First-principles data

| Formula | Space group | Functional | Colour CIELAB (L*) | Colour CIELAB (a*) | Colour CIELAB (b*) | Colour CIELAB (C*) |
|---|---|---|---|---|---|---|
| Ti4RuCu | P4/mmm | r2SCAN meta-GGA | 81 | -1 | 2 | 2 |
| Au₃Rb₉O₂ | P3̄m1, no. 164 | r2SCAN meta-GGA | 28 | 6 | -12 | 14 |
| RuTaAs | P6̄m2, no. 187 | r2SCAN meta-GGA | 79 | -2 | -4 | 4 |
| AlMnY₂C | P4/mmm, no. 123 | r2SCAN meta-GGA | 76 | -1 | -1 | 1 |
| Zn₄Rh₅Ti | P4/mmm, no. 123 | r2SCAN meta-GGA | 76 | -1 | 1 | 1 |
| Pd₅Ca₂Sb₂ | P4/mmm, no. 123 | r2SCAN meta-GGA | 79 | -3 | 5 | 6 |
| AuNb₅Ta₆ | Immm, no. 71 | r2SCAN meta-GGA | 82 | 3 | 7 | 8 |
| Ag₃Mg₉Sr | C2/m, no. 12 | r2SCAN meta-GGA | 90 | 0.00 | 2 | 2 |
| Al₃AuRu₂ | Cmmm, no. 65 | r2SCAN meta-GGA | 75 | 1 | 7 | 7 |
| Ti4Zn2N | Fd-3m | r2SCAN meta-GGA | 78 | 0.00 | -3 | 3 |
| Ga₄ZnPd₃Ca₂ | P4̄m2, no. 115 | r2SCAN meta-GGA | 87 | 2 | 6 | 6 |
| Fe₃MnTa₂ | P6₃/mmc, no. 194 | r2SCAN meta-GGA | 82 | -1 | 3 | 4 |
| SnIr₆Mg₅ | Cmmm, no. 65 | r2SCAN meta-GGA | 76 | -3 | 2 | 4 |
| GaAuY₂ | Amm2, no. 38 | r2SCAN meta-GGA | 79 | -6 | 13 | 15 |
| Nb2Au | P4/nmm | r2SCAN meta-GGA | 80 | 3 | 1 | 3 |
| D024 Pd₃Ti | - | r2SCAN meta-GGA | 85 | 1 | 2 | 3 |